Simulation summary

cubic Sr-Mg compound SrMg3 in Fm-3m
functional: r2SCAN
reflectivity at 450 nm: 72 %
reflectivity at 550 nm: 69 %
reflectivity at 633 nm: 67 %
reflectivity at 650 nm: 66 %

Y3RhIr2In3 in P-62m
functional: r2SCAN
reflectivity at 450 nm: 51 %
reflectivity at 550 nm: 45 %
reflectivity at 633 nm: 47 %
reflectivity at 650 nm: 49 %

orthorhombic Sr2Au3Ge (strontium gold germanide) in Pmm2
functional: r2SCAN
reflectivity at 450 nm: 44 %
reflectivity at 550 nm: 45 %
reflectivity at 633 nm: 48 %
reflectivity at 650 nm: 49 %

orthorhombic La3GaGe (lanthanum gallium germanide) in Pmmn
functional: r2SCAN
reflectivity at 450 nm: 50 %
reflectivity at 550 nm: 52 %
reflectivity at 633 nm: 51 %
reflectivity at 650 nm: 52 %

trigonal Li-Pt-Bi compound LiPtBi2 in P-3m1
functional: r2SCAN
reflectivity at 450 nm: 60 %
reflectivity at 550 nm: 66 %
reflectivity at 633 nm: 65 %
reflectivity at 650 nm: 64 %

Sc6CrGa2 in P-62m
functional: r2SCAN
reflectivity at 450 nm: 39 %
reflectivity at 550 nm: 41 %
reflectivity at 633 nm: 48 %
reflectivity at 650 nm: 50 %

tetragonal Sr-Au-In compound Sr2AuIn in P4/mmm
functional: r2SCAN
reflectivity at 450 nm: 48 %
reflectivity at 550 nm: 49 %
reflectivity at 633 nm: 58 %
reflectivity at 650 nm: 61 %

monoclinic Pt-Zn-Ga compound PtZn2Ga in C2/m
functional: r2SCAN
reflectivity at 450 nm: 54 %
reflectivity at 550 nm: 52 %
reflectivity at 633 nm: 51 %
reflectivity at 650 nm: 51 %

Y2AgAu3 in P-3m1
functional: r2SCAN
reflectivity at 450 nm: 43 %
reflectivity at 550 nm: 55 %
reflectivity at 633 nm: 58 %
reflectivity at 650 nm: 60 %

tetragonal Ca-Pt-In compound CaPt4In6 in I-42m
functional: r2SCAN
reflectivity at 450 nm: 59 %
reflectivity at 550 nm: 52 %
reflectivity at 633 nm: 46 %
reflectivity at 650 nm: 46 %

Ag2AuGa in P4/mmm
functional: r2SCAN
reflectivity at 450 nm: 70 %
reflectivity at 550 nm: 77 %
reflectivity at 633 nm: 81 %
reflectivity at 650 nm: 82 %

tetragonal Ba-Zn-Al compound BaZn9Al4 in I4/mcm
functional: r2SCAN
reflectivity at 450 nm: 73 %
reflectivity at 550 nm: 69 %
reflectivity at 633 nm: 70 %
reflectivity at 650 nm: 71 %

monoclinic K2CuTe2 (potassium copper telluride) in C2/m
functional: r²SCAN+rVV10
reflectivity at 450 nm: 13 %
reflectivity at 550 nm: 6 %
reflectivity at 633 nm: 25 %
reflectivity at 650 nm: 29 %

monoclinic AsSb2Sc4Se in P2/m
functional: r2SCAN
reflectivity at 450 nm: 41 %
reflectivity at 550 nm: 38 %
reflectivity at 633 nm: 37 %
reflectivity at 650 nm: 38 %

trigonal La3BiTe2 (lanthanum bismuth telluride) in P-3m1
functional: r²SCAN+rVV10
reflectivity at 450 nm: 30 %
reflectivity at 550 nm: 27 %
reflectivity at 633 nm: 28 %
reflectivity at 650 nm: 27 %

cubic Y-Mg-Ag-In compound YMgAgIn in F-43m
functional: r2SCAN
reflectivity at 450 nm: 55 %
reflectivity at 550 nm: 46 %
reflectivity at 633 nm: 48 %
reflectivity at 650 nm: 49 %